Ba2O(SO4) [I4/mcm] by r2SCAN meta-GGA => unit cell volume (32 atoms) 601.3 Å³
MoCr<sub>2</sub>Ge<sub>6</sub> [No. 21] by PET-OMat-S (machine-learned potential) => unit cell volume 263.7 Å³, number of atoms in the cell 18
TaSnS<sub>3</sub>Se [No. 6] by r2SCAN+rVV10 => unit cell volume 138.4 Å³, number of formula units Z 1
Cu<sub>2</sub>GaI<sub>5</sub> [No. 5] by HSE06+D3 => unit cell volume 503.2 Å³, number of formula units Z 2, volume per atom 31.45 Å³
CoPd2PtSe6 [R-3] by DFT (PBEsol) => unit cell volume (hexagonal axes, 30 atoms) 558.4 Å³, volume per atom 18.61 Å³
Bi<sub>2</sub>Sb<sub>2</sub>Se<sub>3</sub> [No. 166] by vdW-DF3-opt2 => unit cell volume (hexagonal axes) 619.1 Å³, number of atoms in the cell 21
GdVO4 [Ia-3d] by r2SCAN meta-GGA => unit cell volume 1945 Å³, number of formula units Z 24, volume per atom 13.51 Å³
SrCuAl<sub>3</sub> [No. 42] by PET-MAD-S 1.6 (machine-learned potential) => unit cell volume 405.1 Å³, number of formula units Z 4, volume per atom 20.26 Å³
AuInSSe [No. 24] by SevenNet-0 (machine-learned potential) => unit cell volume 423.4 Å³, number of formula units Z 4, volume per atom 26.46 Å³
BiIn<sub>3</sub>S<sub>4</sub> [No. 9] by HSE06+D3 => unit cell volume (Z = 4) 776.0 Å³, volume per atom 24.25 Å³
Ca<sub>3</sub>Al<sub>4</sub> [No. 71] by r2SCAN+rVV10 => unit cell volume (14 atoms) 351.0 Å³
Au<sub>2</sub>Ni<sub>4</sub>In<sub>2</sub>BC [No. 139] by r2SCAN meta-GGA => unit cell volume 268.0 Å³, number of formula units Z 2